DFT results

PET-OMAD-S (machine-learned potential) run on AuNiAg₂ (P4/mmm), pressurized to 6 GPa finished: volume = 15 Å³/atom
r2SCAN+rVV10 run on CaSr₂AsN (Imma) finished: volume = 24 Å³/atom
DFT-r2SCAN run on Y9Al3SO2 (P-3m1), +0.75% uniaxial strain along [0001] finished: volume = 23 Å³/atom
DFT (LDA) run on PdCo (Pmma) finished: volume = 12 Å³/atom